{"compound": "AcCeF₆", "space_group": "P2₁/m", "method": "r²SCAN+rVV10", "volume of the unit cell [Å³]": 230.2, "number of atoms in the cell": 16, "volume per atom [Å³]": 14.39}
{"compound": "CaGeNi", "space_group": "C2/m", "method": "r2SCAN meta-GGA", "volume of the unit cell (Z = 4) [Å³]": 238.6, "volume per atom [Å³]": 19.88}
{"compound": "MgGaScSe2Te2", "space_group": "C2", "method": "DFT-LDA", "volume of the unit cell (14 atoms) [Å³]": 400.3}
{"compound": "FeO(OH)·2H₂O", "space_group": "P2₁", "method": "r²SCAN+rVV10", "volume of the unit cell [Å³]": 165.8, "number of formula units Z": 2, "volume per atom [Å³]": 8.290}
{"compound": "Ca₃SSi", "space_group": "Imma", "method": "PBEsol+D3(BJ)", "volume of the unit cell (Z = 4) [Å³]": 525.1}
{"compound": "Bi₈S₂Se₃Te", "space_group": "Pm", "method": "GFN1-xTB (tight binding)", "volume of the unit cell [Å³]": 380.3, "number of formula units Z": 1}
{"compound": "Rh6FeIr", "space_group": "P-3m1", "method": "r2SCAN meta-GGA", "volume of the unit cell (Z = 2) [Å³]": 219.9}
{"compound": "Al₅CaPt₃", "space_group": "Cmcm", "method": "r2SCAN meta-GGA", "volume of the unit cell [Å³]": 658.8, "number of atoms in the cell": 36}
{"compound": "Ni₅Pt", "space_group": "Amm2", "method": "r2SCAN meta-GGA", "volume of the unit cell (Z = 2) [Å³]": 138.6, "volume per atom [Å³]": 11.55}
{"compound": "CuKO₃Y", "space_group": "Imm2", "method": "r2SCAN meta-GGA", "volume of the unit cell [Å³]": 160.2, "number of formula units Z": 2}
{"compound": "O₄TiW", "space_group": "P2₁2₁2", "method": "DFT (PBEsol)", "volume of the unit cell [Å³]": 128.3, "number of atoms in the cell": 12}
{"compound": "monoclinic CdO₃Si", "method": "PET-OMat (a learned potential that was trained on PBE), at its own relaxed structure and not DFT's", "volume of the unit cell (Z = 12) [Å³]": 797.4}
{"compound": "Au₂HfPtSr", "space_group": "Cmcm", "method": "r2SCAN meta-GGA", "volume of the unit cell (20 atoms) [Å³]": 443.2}
{"compound": "ordered Si₀.₃₇₅Ge₀.₆₂₅", "space_group": "Amm2", "method": "PET-OMat-S (machine-learned potential)", "volume of the unit cell [Å³]": 358.3, "number of atoms in the cell": 16}
{"compound": "KNaPdS2", "space_group": "Cmc21", "method": "r2SCAN meta-GGA", "volume of the unit cell [Å³]": 446.6, "number of atoms in the cell": 20}
{"compound": "Na2ZnPtO4", "space_group": "P2/m", "method": "r2SCAN meta-GGA", "volume of the unit cell [Å³]": 87.52, "number of atoms in the cell": 8}
{"compound": "O₄PbSr₂", "space_group": "Pbam", "method": "DFT (PBE)", "volume of the unit cell [Å³]": 227.4, "number of formula units Z": 2}
{"compound": "GeNi₆Rh", "space_group": "C2/m", "method": "r2SCAN meta-GGA", "volume of the unit cell (Z = 2) [Å³]": 180.3}
{"compound": "EuCm(PO₄)₂", "space_group": "I4̄m2", "method": "r2SCAN meta-GGA", "volume of the unit cell [Å³]": 307.2, "number of atoms in the cell": 24, "volume per atom [Å³]": 12.80}
{"compound": "Rb2SrCdSb2", "space_group": "P-4m2", "method": "HSE06 hybrid DFT", "volume of the unit cell (Z = 1) [Å³]": 236.3, "volume per atom [Å³]": 39.38}
{"compound": "CaTe", "space_group": "P63/mmc", "method": "DFT (PBEsol)", "volume of the unit cell (Z = 2) [Å³]": 126.1}
{"compound": "BrClFe", "space_group": "P4/nmm", "method": "SevenNet-l3i5 (machine-learned potential)", "volume of the unit cell (Z = 2) [Å³]": 131.4}
{"compound": "CaCoSb2", "space_group": "P4/nmm", "method": "DFT (PBEsol)", "volume of the unit cell (8 atoms) [Å³]": 178.3}
{"compound": "Cd₃Hg₂S₄Se", "space_group": "R3m", "method": "Stillinger-Weber (force field)", "volume of the unit cell (hexagonal axes) [Å³]": 764.9, "number of atoms in the cell": 30, "volume per atom [Å³]": 25.50}
{"compound": "NiRhSc₄", "space_group": "C2/c", "method": "r2SCAN meta-GGA", "volume of the unit cell [Å³]": 476.6, "number of formula units Z": 4}
{"compound": "MgZn6Ga8", "space_group": "R-3", "method": "r2SCAN meta-GGA", "volume of the unit cell (hexagonal axes) [Å³]": 809.1, "number of formula units Z": 3}
{"compound": "Cd9In14GeS32", "space_group": "C2/m", "method": "r2SCAN meta-GGA", "volume of the unit cell (112 atoms) [Å³]": 2584}
{"compound": "MgNbTi₂", "space_group": "P4/mmm", "method": "PET-OMat-S (machine-learned potential)", "volume of the unit cell [Å³]": 75.13, "number of formula units Z": 1}
{"compound": "AlNO₄", "space_group": "P3₁21", "method": "r2SCAN meta-GGA", "volume of the unit cell [Å³]": 177.1, "number of atoms in the cell": 18}
{"compound": "Sc6P2TeSe3", "space_group": "C2/m", "method": "r2SCAN meta-GGA", "volume of the unit cell [Å³]": 498.5, "number of atoms in the cell": 24, "volume per atom [Å³]": 20.77}
{"compound": "L12 MgPt₃", "method": "r2SCAN meta-GGA", "volume of the unit cell [Å³]": 60.64, "number of atoms in the cell": 4, "volume per atom [Å³]": 15.16}
{"compound": "BBe₂F₂KO₃", "space_group": "R32", "method": "SevenNet-l3i5 (machine-learned potential)", "volume of the unit cell (hexagonal axes, 27 atoms) [Å³]": 335.7}